Computed values

Compound, Symmetry, Case, Functional, Atomic volume [A^3/atom]
AgGa5Se8, C2, -, r2SCAN meta-GGA, 24.9
YMgSc4Se8, "R3m, #160", -, r²SCAN+rVV10, 25.6
CsIn3Br6, "Pnnm, #58", -, r²SCAN+rVV10, 35.5
Zr2NbC2, C2/c, -, PET-OMat-S (machine-learned potential), 14.9
Na6AgCl8, "Fm-3m, #225", -, r2SCAN meta-GGA, 23.2
BaPbZn2F8, "I-4, #82", -, r2SCAN meta-GGA, 15.8
ScNb2C3, "Pnma, #62", -, r2SCAN meta-GGA, 11.5
Cu3In, "Pmmn, #59", -, BEEF-vdW, 14.9
KMnInI4, "P21/m, #11", -, r²SCAN+U+rVV10, 40.1
Nb6MoIr, "Amm2, #38", -, r2SCAN meta-GGA, 17.0
HfTiNbSn, "P4mm, #99", +0.8% (001) biaxial strain, DFT (PBEsol), 19.1
Cu3Ga, "Pm-3m, #221", -, r2SCAN meta-GGA, 12.1